DFT results

* Cd4AuAg5 (space group P-1): isotropic Eliashberg theory in r²SCAN superconducting temperature by isotropic Eliashberg theory 0.0 K
* InSb2Te4 (space group R-3m): isotropic Eliashberg theory in PBEsol superconducting temperature by isotropic Eliashberg theory 4.8 K
* Sc5SiSe5 (space group Cm), spin-orbit: if heavy: isotropic Eliashberg theory in r²SCAN superconducting temperature by isotropic Eliashberg theory 0.0 K
* B4CN2 (space group Imma): isotropic Eliashberg theory in PBEsol superconducting temperature by isotropic Eliashberg theory 0.0 K
* NaLaThRuAsO2Te (space group P4/nmm): isotropic Eliashberg theory in r²SCAN superconducting temperature by isotropic Eliashberg theory 2.3 K